First-principles data

formula & space group & functional & result \\
\hline
CaCo2SiPb & I4mm & r2SCAN+rVV10 & volume of the unit cell 176.2 Å³; number of formula units Z 2; volume per atom 17.62 Å³ \\
SnWO5 & I4mm & r²SCAN & volume of the unit cell (14 atoms) 258.9 Å³ \\